Computed values

Within r2SCAN meta-GGA, InNi4Tm [F-43m] is found to have a reflectance at 450 nm of 46 %, a reflectance at 550 nm of 49 %, a reflectance at 633 nm of 60 % and a reflectance at 650 nm of 63 %.
HfRaSe3 [Pnma] was studied in r²SCAN+rVV10, where its theoretical density equals 7.32 g/cm3, its energy above the convex hull of competing phases equals -20 meV/atom and its cohesive energy (E_coh) equals 5.19 eV/atom.
amorphous W67N33 was studied in r2SCAN meta-GGA (remark: a learned potential made the glass; this method failed its lab check), where its total thermal conductivity (T = 600 K) equals 7.70 W/m-K.
Within r2SCAN meta-GGA, Al2Cu3Hf4Ir2Sn3Ta [C2] is found to have an enthalpy of formation of -0.50 eV/atom.
Within r2SCAN meta-GGA, GaMgSn [P-1] is found to have an occupation n_5p per Sn atom of 2.8 and a Sn 5p-band center vs. E_F (occupied states) of -3.10 eV.
F6Hg3O2Zr [P-3m1] was studied in HSE06 hybrid DFT, where its calculated energy band gap equals 3.71 eV.
Ag2CuSr3 [Pnma] was studied in r2SCAN meta-GGA, where its N(E_F) equals 0.49 per eV per atom.
Within r2SCAN meta-GGA, Ca2SSe [R-3m] is found to have a Fröhlich effective mass for holes of 0.65 m₀ and a Fröhlich-model mass m* of conduction electrons of 0.46 m₀.
The 119Sn Mössbauer spectrum of SrCaGaSn [Amm2] was studied in r2SCAN meta-GGA, where its δ(Sn) relative to CaSnO3 or SnO2 equals 1.88 mm/s, its Sn quadrupole splitting equals -0.64 mm/s, its EFG V_zz (Sn) equals 7.35 ×10²¹ V/m² and its η_Q(Sn) equals 0.59.
CB electrons in BaO7SrTa2 [Immm] was studied in HSE06+SOC, where its Seebeck coefficient at 600 K and a carrier concentration of 1e+18 cm⁻³ equals -559 μV/K, its Seebeck coefficient at 600 K and a carrier concentration of 1e+19 cm⁻³ equals -361 μV/K, its Seebeck coefficient at 600 K and a carrier concentration of 1e+20 cm⁻³ equals -174 μV/K and its Seebeck coefficient at 600 K and a carrier concentration of 1e+21 cm⁻³ equals -40 μV/K.
Ag3BaMg9 [C2/m] was studied in r2SCAN meta-GGA, where its compression modulus equals 43 GPa.
Within r2SCAN meta-GGA, La5PtZn2 [Pbam] is found to have an enthalpy of formation of -0.46 eV/atom.